DFT results

r²SCAN run on In5Ag2Mg4 (P2/m, no. 10) finished: volume-normalised absorption cross-section of a small spherical particle in water over 400–700 nm = 7.3 μm²/μm³, volume-normalised absorption cross-section of a small spherical particle in water over 700–1350 nm = 1.3 μm²/μm³
r²SCAN run on Zn6Ac2Si3 (P-62m, no. 189) finished: volume-normalised absorption cross-section of a small spherical particle in water over 400–700 nm = 8.3 μm²/μm³, volume-normalised absorption cross-section of a small spherical particle in water over 700–1350 nm = 2.8 μm²/μm³
r²SCAN run on Mg4CaSi2 (P42/mnm, no. 136) finished: volume-normalised absorption cross-section of a small spherical particle in water over 400–700 nm = 12 μm²/μm³, volume-normalised absorption cross-section of a small spherical particle in water over 700–1350 nm = 4.4 μm²/μm³
r²SCAN run on Pt2YSr (Pmn21, no. 31) finished: volume-normalised absorption cross-section of a small spherical particle in water over 400–700 nm = 15 μm²/μm³, volume-normalised absorption cross-section of a small spherical particle in water over 700–1350 nm = 6.2 μm²/μm³
r²SCAN run on CaIrAs (P213) finished: volume-normalised absorption cross-section of a small spherical particle in water over 400–700 nm = 16 μm²/μm³, volume-normalised absorption cross-section of a small spherical particle in water over 700–1350 nm = 6.2 μm²/μm³
r²SCAN run on AuNbZr6 (I4/mmm, no. 139) finished: volume-normalised absorption cross-section of a small spherical particle in water over 400–700 nm = 14 μm²/μm³, volume-normalised absorption cross-section of a small spherical particle in water over 700–1350 nm = 4.1 μm²/μm³
r²SCAN run on AlHf4Si4 (C2/m, no. 12) finished: volume-normalised absorption cross-section of a small spherical particle in water over 400–700 nm = 12 μm²/μm³, volume-normalised absorption cross-section of a small spherical particle in water over 700–1350 nm = 4.7 μm²/μm³
r²SCAN run on Mn5C2 (C2/c, no. 15) finished: volume-normalised absorption cross-section of a small spherical particle in water over 400–700 nm = 14 μm²/μm³, volume-normalised absorption cross-section of a small spherical particle in water over 700–1350 nm = 4.3 μm²/μm³
r²SCAN run on AuAgSe2 (C2/m, no. 12) finished: volume-normalised absorption cross-section of a small spherical particle in water over 400–700 nm = 17 μm²/μm³, volume-normalised absorption cross-section of a small spherical particle in water over 700–1350 nm = 2.7 μm²/μm³
r²SCAN run on MgHf4Pd15 (P4/mmm) finished: volume-normalised absorption cross-section of a small spherical particle in water over 400–700 nm = 7.6 μm²/μm³, volume-normalised absorption cross-section of a small spherical particle in water over 700–1350 nm = 2.1 μm²/μm³
r²SCAN run on PdMg2Si2 (C2/m, no. 12) finished: volume-normalised absorption cross-section of a small spherical particle in water over 400–700 nm = 12 μm²/μm³, volume-normalised absorption cross-section of a small spherical particle in water over 700–1350 nm = 7.3 μm²/μm³
r²SCAN run on RuV3Ta2 (R-3m, no. 166) finished: volume-normalised absorption cross-section of a small spherical particle in water over 400–700 nm = 9.0 μm²/μm³, volume-normalised absorption cross-section of a small spherical particle in water over 700–1350 nm = 2.9 μm²/μm³
r²SCAN run on CoLaGeSi2 (I4mm, no. 107) finished: volume-normalised absorption cross-section of a small spherical particle in water over 400–700 nm = 13 μm²/μm³, volume-normalised absorption cross-section of a small spherical particle in water over 700–1350 nm = 4.0 μm²/μm³
r2SCAN+rVV10 run on YCa2Se3 (Immm, no. 71) finished: volume-normalised absorption cross-section of a small spherical particle in water over 400–700 nm = 3.4 μm²/μm³, volume-normalised absorption cross-section of a small spherical particle in water over 700–1350 nm = 31 μm²/μm³
r2SCAN+rVV10 run on La4SiBiTe2 (P2/m) finished: volume-normalised absorption cross-section of a small spherical particle in water over 400–700 nm = 12 μm²/μm³, volume-normalised absorption cross-section of a small spherical particle in water over 700–1350 nm = 5.0 μm²/μm³
r²SCAN run on Ir2RhCo2Ca2B4 (Fmmm, no. 69) finished: volume-normalised absorption cross-section of a small spherical particle in water over 400–700 nm = 17 μm²/μm³, volume-normalised absorption cross-section of a small spherical particle in water over 700–1350 nm = 5.6 μm²/μm³
r²SCAN run on NiMgAs (R-3m, no. 166) finished: volume-normalised absorption cross-section of a small spherical particle in water over 400–700 nm = 15 μm²/μm³, volume-normalised absorption cross-section of a small spherical particle in water over 700–1350 nm = 12 μm²/μm³
r2SCAN+rVV10 run on CaCu (R-3m) finished: volume-normalised absorption cross-section of a small spherical particle in water over 400–700 nm = 47 μm²/μm³, volume-normalised absorption cross-section of a small spherical particle in water over 700–1350 nm = 5.6 μm²/μm³
r²SCAN run on Au2MgY3 (P4/mmm, no. 123) finished: volume-normalised absorption cross-section of a small spherical particle in water over 400–700 nm = 28 μm²/μm³, volume-normalised absorption cross-section of a small spherical particle in water over 700–1350 nm = 7.1 μm²/μm³
r²SCAN run on Ag3Zr2 (P4/nmm, no. 129) finished: volume-normalised absorption cross-section of a small spherical particle in water over 400–700 nm = 17 μm²/μm³, volume-normalised absorption cross-section of a small spherical particle in water over 700–1350 nm = 4.5 μm²/μm³
r²SCAN run on AgRh5Sc6 (Immm, no. 71) finished: volume-normalised absorption cross-section of a small spherical particle in water over 400–700 nm = 23 μm²/μm³, volume-normalised absorption cross-section of a small spherical particle in water over 700–1350 nm = 6.6 μm²/μm³
r²SCAN run on RbK2C2O6 (R-3m, no. 166) finished: volume-normalised absorption cross-section of a small spherical particle in water over 400–700 nm = 3.7 μm²/μm³, volume-normalised absorption cross-section of a small spherical particle in water over 700–1350 nm = 1.9 μm²/μm³
r²SCAN run on ZnScLa (P4/nmm, no. 129) finished: volume-normalised absorption cross-section of a small spherical particle in water over 400–700 nm = 19 μm²/μm³, volume-normalised absorption cross-section of a small spherical particle in water over 700–1350 nm = 4.7 μm²/μm³
r²SCAN run on Zn2Au3Ca2 (C2/m, no. 12) finished: volume-normalised absorption cross-section of a small spherical particle in water over 400–700 nm = 25 μm²/μm³, volume-normalised absorption cross-section of a small spherical particle in water over 700–1350 nm = 4.6 μm²/μm³
r²SCAN run on Hf4SiAs (P4/mcc) finished: volume-normalised absorption cross-section of a small spherical particle in water over 400–700 nm = 13 μm²/μm³, volume-normalised absorption cross-section of a small spherical particle in water over 700–1350 nm = 4.8 μm²/μm³
r²SCAN run on InNiLa (P-62m, no. 189) finished: volume-normalised absorption cross-section of a small spherical particle in water over 400–700 nm = 16 μm²/μm³, volume-normalised absorption cross-section of a small spherical particle in water over 700–1350 nm = 5.1 μm²/μm³
r2SCAN+rVV10 run on Sn2CaSb2 (R-3m, no. 166) finished: volume-normalised absorption cross-section of a small spherical particle in water over 400–700 nm = 6.1 μm²/μm³, volume-normalised absorption cross-section of a small spherical particle in water over 700–1350 nm = 2.1 μm²/μm³
r²SCAN run on Pd3Co (R-3m, no. 166) finished: volume-normalised absorption cross-section of a small spherical particle in water over 400–700 nm = 15 μm²/μm³, volume-normalised absorption cross-section of a small spherical particle in water over 700–1350 nm = 3.1 μm²/μm³
r²SCAN run on AuZr2Ge2 (P4/mbm, no. 127) finished: volume-normalised absorption cross-section of a small spherical particle in water over 400–700 nm = 10 μm²/μm³, volume-normalised absorption cross-section of a small spherical particle in water over 700–1350 nm = 4.6 μm²/μm³
r²SCAN run on ordered Zr0.5Ti0.5Al2 (F-43m, no. 216) finished: volume-normalised absorption cross-section of a small spherical particle in water over 400–700 nm = 12 μm²/μm³, volume-normalised absorption cross-section of a small spherical particle in water over 700–1350 nm = 3.6 μm²/μm³
r²SCAN run on Sr3Mg4Pt4 (Immm) finished: volume-normalised absorption cross-section of a small spherical particle in water over 400–700 nm = 23 μm²/μm³, volume-normalised absorption cross-section of a small spherical particle in water over 700–1350 nm = 5.9 μm²/μm³
r²SCAN run on Mo3PtCuN (P213) finished: volume-normalised absorption cross-section of a small spherical particle in water over 400–700 nm = 8.9 μm²/μm³, volume-normalised absorption cross-section of a small spherical particle in water over 700–1350 nm = 2.5 μm²/μm³